Formula  Symmetry  System  Functional  Remark  Result  experiment
BaMg₂AgIn  I4mm  -  DFT-r2SCAN  -  energy above hull 61 meV/atom; cohesive energy 2.43 eV/atom; states at Fermi level 0.87 per eV per atom; unenhanced Sommerfeld coefficient 10.20 mJ/(mol K²); density 4.77 g/cm³  -
La2B3Br  P-6m2  -  DFT-r2SCAN  -  energy above hull 2 meV/atom; cohesive energy 5.59 eV/atom; states at Fermi level 0.45 per eV per atom; unenhanced Sommerfeld coefficient 6.42 mJ/(mol K²); density 5.67 g/cm³  -
TiCuZn  P4mm  in the TiRhZn lattice  PBEsol+DMFT  -  electronic heat capacity coefficient γ 11.373 mJ/(mol K²)  -
V3Mo2Pd  P4/mmm  -  PBEsol+DMFT  -  electronic heat capacity coefficient γ 19.536 mJ/(mol K²)  -
melt-quenched amorphous Ge₀.₃Sb₀.₃₆Te₀.₃₄  -  -  r2SCAN+rVV10  a learned potential made the glass  vibrational entropy at 300 K 5.48 k_B per atom; zero-point energy 21.0 meV/atom  -
SrPd₂AsP  I4mm  -  DFT-r2SCAN  -  energy above hull 15 meV/atom; cohesive energy 4.12 eV/atom; states at Fermi level 0.37 per eV per atom; unenhanced Sommerfeld coefficient 4.40 mJ/(mol K²); density 7.20 g/cm³  -
La₂Ni₃Si  P6₃/mmc  -  DFT-r2SCAN  -  energy above hull 78 meV/atom; cohesive energy 4.87 eV/atom; states at Fermi level 0.62 per eV per atom; unenhanced Sommerfeld coefficient 8.82 mJ/(mol K²); density 7.82 g/cm³  -
ZrVB4  P6/mmm  2 + 2 superlattice  PBEsol+DMFT  -  electronic heat capacity coefficient γ 3.858 mJ/(mol K²)  -
Co2B  I4/mcm  -  PBEsol+DMFT  -  electronic heat capacity coefficient γ 31.38 mJ/(mol K²)  Sommerfeld coefficient = 13.401 mJ/(mol K²)
TiTaCoSi₂  I4̄m2  -  PBEsol+DMFT  -  electronic heat capacity coefficient γ 31.020 mJ/(mol K²)  -
Sr₂Pt₄Zn₃Al  P4̄m2  -  DFT-r2SCAN  -  energy above hull 17 meV/atom; cohesive energy 4.26 eV/atom; states at Fermi level 0.35 per eV per atom; unenhanced Sommerfeld coefficient 8.3 mJ/(mol K²); density 10.08 g/cm³; formation energy with spin-orbit coupling -0.799 eV/atom  -
CoNiAl₂  P4/mmm  -  DFT-r2SCAN  -  energy above hull 0.0 meV/atom; cohesive energy 4.76 eV/atom; states at Fermi level 0.25 per eV per atom; unenhanced Sommerfeld coefficient 2.40 mJ/(mol K²); density 6.11 g/cm³  -
Tl2F5  C2/c  -  DFT-r2SCAN  -  energy above hull 69 meV/atom; cohesive energy 3.18 eV/atom; states at Fermi level 0.17 per eV per atom; unenhanced Sommerfeld coefficient 2.73 mJ/(mol K²); density 8.60 g/cm³; formation energy with spin-orbit coupling -1.912 eV/atom  -
Cu3NbSe2Te2  Cmm2  -  DFT-PBEsol  -  lowest optical phonon at the zone centre (negative if imaginary) 66.20 cm⁻¹; mean linear thermal expansion coefficient at 300 K 11.55 10⁻⁶/K; mean Grüneisen parameter at 300 K 0.799; heat capacity at constant pressure at 300 K 190.96 J/(mol K); entropy at 298.15 K 295.60 J/(mol K)  -
Mg₂NiNb₂O₈  C2/c  -  r2SCAN+U  -  isochoric heat capacity (50 K) 22 J/(mol K); isochoric heat capacity (100 K) 82 J/(mol K); isochoric heat capacity (200 K) 185 J/(mol K); isochoric heat capacity (298 K) 240 J/(mol K); isochoric heat capacity (600 K) 298 J/(mol K); isochoric heat capacity (1000 K) 315 J/(mol K)  -
Sr₂AgZn  Amm2  -  DFT-r2SCAN  -  energy above hull 3 meV/atom; cohesive energy 2.22 eV/atom; states at Fermi level 0.67 per eV per atom; unenhanced Sommerfeld coefficient 6.32 mJ/(mol K²); density 4.58 g/cm³  -
Ca₃Ni₂Zn₉  Immm  -  DFT-r2SCAN  -  energy above hull 50 meV/atom; cohesive energy 2.31 eV/atom; states at Fermi level 0.44 per eV per atom; unenhanced Sommerfeld coefficient 14.7 mJ/(mol K²); density 5.67 g/cm³  -
Zr₅AlSi₂N  C2/c  -  a learned potential, harmonic, on a structure that the potential relaxed and DFT didn't  -  ratio of the lowest phonon gap's upper edge to its lower (1 if there is no gap) by a learned potential 1.1; zero-point energy by a learned potential 45.1 meV per atom; vibrational entropy at 298 K by a learned potential 229.5 J/(mol K)  -
V₄SiTe₄  Pbam  -  r2SCAN+rVV10  -  vibrational entropy (50 K) 33.3 J/(mol K); vibrational entropy (100 K) 98.1 J/(mol K); vibrational entropy (200 K) 207.0 J/(mol K); vibrational entropy (298 K) 284.4 J/(mol K); vibrational entropy (600 K) 432.9 J/(mol K); vibrational entropy (1000 K) 546.3 J/(mol K)  -
PdCuS₂  Pmna  -  PBEsol+DMFT  -  electronic heat capacity coefficient γ 2.588 mJ/(mol K²)  -
PtNiGe₂Si₂  R3̄m  -  PBEsol+DMFT  -  electronic heat capacity coefficient γ 4.812 mJ/(mol K²)  -
Pr₂Ni₂O₃N  Fmmm  -  PBEsol+DMFT  -  electronic heat capacity coefficient γ 15.456 mJ/(mol K²)  -
Ni₅Ga₃Si₂  Cmcm  -  DFT-r2SCAN  -  energy above hull 29 meV/atom; cohesive energy 4.55 eV/atom; states at Fermi level 0.34 per eV per atom; unenhanced Sommerfeld coefficient 8.1 mJ/(mol K²); density 7.57 g/cm³  -
Zr₄Zn₂O  C2/m  -  a learned potential, harmonic, on a structure that the potential relaxed and DFT didn't  -  ratio of the lowest phonon gap's upper edge to its lower (1 if there is no gap) by a learned potential 1.4; zero-point energy by a learned potential 35.8 meV per atom; vibrational entropy at 298 K by a learned potential 218.4 J/(mol K)  -
La₂Ni₁₂Si₇  P6̄  -  DFT-r2SCAN  -  energy above hull 77 meV/atom; cohesive energy 5.19 eV/atom; states at Fermi level 0.42 per eV per atom; unenhanced Sommerfeld coefficient 20.6 mJ/(mol K²); density 7.08 g/cm³  -
Na3AmSb2  P-3m1  -  r2SCAN+rVV10  -  energy above hull 46 meV/atom; cohesive energy 2.60 eV/atom; states at Fermi level 0.45 per eV per atom; unenhanced Sommerfeld coefficient 6.36 mJ/(mol K²); density 5.66 g/cm³; formation energy with spin-orbit coupling -0.674 eV/atom  -
PdGa₄Al  I4/mcm  -  DFT-r2SCAN  -  energy above hull 48 meV/atom; cohesive energy 3.44 eV/atom; states at Fermi level 0.16 per eV per atom; unenhanced Sommerfeld coefficient 2.28 mJ/(mol K²); density 6.77 g/cm³  -
(100)-oriented Ti₈ZnSb₂ surface  C2/m  t_film = 13.5 Å  PBEsol+DMFT  -  electronic heat capacity coefficient γ 38.39 mJ/(mol K²)  -
CuHg₂GaSe₄  I4̄  -  r2SCAN+rVV10  -  energy above hull 10 meV/atom; cohesive energy 2.83 eV/atom; states at Fermi level 0.004 per eV per atom; unenhanced Sommerfeld coefficient 0.072 mJ/(mol K²); density 7.07 g/cm³; formation energy with spin-orbit coupling -0.403 eV/atom  -
Al₂TeSe₄  I4/m  -  r2SCAN+rVV10  -  isochoric heat capacity (50 K) 58.8 J/(mol K); isochoric heat capacity (100 K) 107.1 J/(mol K); isochoric heat capacity (200 K) 147.0 J/(mol K); isochoric heat capacity (298 K) 160.3 J/(mol K); isochoric heat capacity (600 K) 170.8 J/(mol K); isochoric heat capacity (1000 K) 172.9 J/(mol K)  -
Ca₃YMg₄  P4/mmm  -  DFT-r2SCAN  -  energy above hull 16 meV/atom; cohesive energy 2.24 eV/atom; states at Fermi level 0.73 per eV per atom; unenhanced Sommerfeld coefficient 13.84 mJ/(mol K²); density 2.10 g/cm³  -
KScO₂  R3̄m  -  DFT-r2SCAN  -  isochoric heat capacity (50 K) 9.2 J/(mol K); isochoric heat capacity (100 K) 33.6 J/(mol K); isochoric heat capacity (200 K) 67.2 J/(mol K); isochoric heat capacity (298 K) 82.0 J/(mol K); isochoric heat capacity (600 K) 94.8 J/(mol K); isochoric heat capacity (1000 K) 98.0 J/(mol K)  -